DFT results

Within vdW-DF-cx, BaIrSbO6 (P312) (remark: other calculations of this phase find no net moment) is found to have a total magnetization of 2.00 μB per formula unit.